Crystal & Space group & Case & Theory & PL FWHM (300 K, hole capture, initial charge 0) [eV] \\
\hline
CaAl2O4 & P21/m & Al on Ca's site & r2SCAN with HSE06 band edges & 0.83 \\